First-principles data

monoclinic SrMnCu9P4 (space group C2/m, no. 12) by DFT (PBE) => magnetic moment 0.00 μB per formula unit